Calculated properties

HfPtSi (P-62m) by r2SCAN meta-GGA → shear modulus (Hill average) 86.10 GPa, Young's modulus (Hill average) 226.1 GPa, elastic constant C11 307.6 GPa, elastic constant C12 157.1 GPa, elastic constant C13 143.1 GPa, elastic constant C33 313.1 GPa
CsNaCd2As2 (P-3m1) by PET-OMat-S+D3(BJ) (machine-learned potential) (remark: doubtful: it relaxed to a cell whose proportions differ from the given one's by over 8%) → shear modulus (Hill average) 17.04 GPa, Young's modulus (Hill average) 43.04 GPa, elastic constant C11 66.86 GPa, elastic constant C12 21.24 GPa, elastic constant C13 18.58 GPa, elastic constant C33 35.52 GPa